Computed values

Q: What does PBE give for SrB2O3F2 (space group P31m)?
A: The ρ<sub>calc</sub> is 3.93 g/cm3, the E<sub>hull</sub> (compound itself excluded from the hull) is 26 meV/atom and the E<sub>coh</sub> per atom is 6.15 eV per atom.